r2SCAN+rVV10 gives triclinic Ca1 Ge5 P6 Se18 (space group P1) a mean atomic volume of 25 Å³/atom.